Computed values

- C1 Hf1 N1 Zr1 (P4/mmm): PBEsol unit cell volume 48.08 Å³, number of formula units Z 1